Calculated properties

r2SCAN+rVV10 run on Ta2W2O11 in C2, No. 5 finished: unit cell volume = 438.3 Å³, number of atoms in the cell = 30
r2SCAN+rVV10 run on HfGeS in P4/nmm finished: unit cell volume (Z = 2) = 103.3 Å³
r2SCAN run on ThCo3 in P21/m finished: unit cell volume (8 atoms) = 128.9 Å³, volume per atom = 16.11 Å³
LDA run on half-Heusler ScNiSb finished: unit cell volume (12 atoms) = 212.7 Å³
SevenNet-0+D3(BJ) (machine-learned potential) run on ZrTi3SO7 in Cm, No. 8 finished: unit cell volume = 318.2 Å³, number of atoms in the cell = 24, volume per atom = 13.26 Å³
PET-MAD-S 1.6+D3(BJ) (machine-learned potential) run on BeCd4S5 in I-4, No. 82 finished: unit cell volume = 444.6 Å³, number of formula units Z = 2
LDA run on MgSiO3 post-perovskite in Cmcm finished: unit cell volume = 159.4 Å³, number of atoms in the cell = 20
HSE06 run on InGaSb2 in I-42d finished: unit cell volume = 509.6 Å³, number of formula units Z = 4